DFT results

- trigonal Te [P3121], As on Te's site: r²SCAN+rVV10 with HSE06 band edges (0/-) acceptor level above the valence band 0.00 eV, (0/-) acceptor level below the conduction band 0.60 eV
- La2PtZnN [P4/mmm]: DFT-r2SCAN ΔEf -0.91 eV per atom
- ordered Cr3Ga0.5Al0.5 [Pm-3]: DFT-r2SCAN max. atomic-sphere spin moment ms 2.94 μ_B
- BaO4 [P2/m]: rVV10 (remark: doubtful; without LO-TO splitting) ω_max(Γ) 1127 cm^-1